## orthorhombic B2TeS2 (No. 63)
r2SCAN+rVV10 results
volume of the unit cell (Z = 4): 503.0 Å³

## tetragonal Sr2TiBiSe6 (No. 123)
SevenNet-l3i5 (machine-learned potential) results
volume of the unit cell (Z = 1): 295.8 Å³
volume per atom: 29.58 Å³